Pt5Ni7 (Pmmm) / DFT-r2SCAN / N(E_F) with SOC 1.11 per eV per atom / cohesive energy per atom with spin-orbit coupling (SOC) 4.88 eV/atom
Au3PdMn2 (Cmmm) / DFT-r2SCAN / N(E_F) with SOC 0.41 per eV per atom
Zn6PtIr (Pmm2) / DFT-r2SCAN / N(E_F) with SOC 0.29 per eV per atom / cohesive energy per atom with spin-orbit coupling (SOC) 2.88 eV/atom
FeNi3Pt (P-1) / DFT-r2SCAN / N(E_F) with SOC 0.83 per eV per atom / cohesive energy per atom with spin-orbit coupling (SOC) 4.82 eV/atom
Ni3Ir7 (C2/m) / DFT-r2SCAN / N(E_F) with SOC 0.99 per eV per atom / cohesive energy per atom with spin-orbit coupling (SOC) 5.80 eV/atom
LaIr2 (Fd-3m) / DFT-r2SCAN / N(E_F) with SOC 0.56 per eV per atom / cohesive energy per atom with spin-orbit coupling (SOC) 6.32 eV/atom
ordered Hf0.25Ti0.75In (Pmma) / DFT-r2SCAN / N(E_F) with SOC 0.62 per eV per atom
Sn2Cr7Ga2Zn2Ba2O22 (P-3m1) / r2SCAN+U / N(E_F) with SOC 0.23 per eV per atom
ordered Ta0.25Nb0.75Ru (P4/mmm) / DFT-r2SCAN / N(E_F) with SOC 0.87 per eV per atom / cohesive energy per atom with spin-orbit coupling (SOC) 6.66 eV/atom
Ga2InIr (Cmcm) / DFT-r2SCAN / N(E_F) with SOC 0.29 per eV per atom
La14AlSn (P4/mmm) / DFT-r2SCAN / N(E_F) with SOC 1.03 per eV per atom
BiIrSb (P2_1/c) / DFT-r2SCAN / N(E_F) with SOC 0.16 per eV per atom
SnSrSi (C2/m) / DFT-r2SCAN / N(E_F) with SOC 0.11 per eV per atom
Ag12Ga3Sn (P4/mmm) / DFT-r2SCAN / N(E_F) with SOC 0.32 per eV per atom
Ta3CaBa4O12 (Im-3m) / DFT-r2SCAN / N(E_F) with SOC 0.24 per eV per atom
PdPtCu2 (P4/mmm) / DFT-r2SCAN / N(E_F) with SOC 0.77 per eV per atom
AuNi3Zr8 (C222) / DFT-r2SCAN / N(E_F) with SOC 0.93 per eV per atom
CoFeHf4 (I422) / DFT-r2SCAN / N(E_F) with SOC 0.75 per eV per atom / cohesive energy per atom with spin-orbit coupling (SOC) 5.68 eV/atom
CuSbF6 (R-3) / DFT-r2SCAN / N(E_F) with SOC 0.19 per eV per atom
Pd8Fe2Sb (C2/m) / DFT-r2SCAN / N(E_F) with SOC 0.52 per eV per atom
Au5Pt2Ba4 (P2/m) / DFT-r2SCAN / N(E_F) with SOC 0.27 per eV per atom
NiFe5Ta6 (Immm) / DFT-r2SCAN / N(E_F) with SOC 0.66 per eV per atom / cohesive energy per atom with spin-orbit coupling (SOC) 6.11 eV/atom
AuNi9Nb2 (P4/mmm) / DFT-r2SCAN / N(E_F) with SOC 0.27 per eV per atom
Hf4GeN2 (Cmcm) / DFT-r2SCAN / N(E_F) with SOC 0.37 per eV per atom